Simulation summary

Within DFT-r2SCAN, the Pd-Pt-Au compound Pd2PtAu8 (C2/m) is found to have a hyperbolic bandwidth of 0.00 eV and a mean imaginary part of the interband dielectric function from 800 to 2500 nm of 25.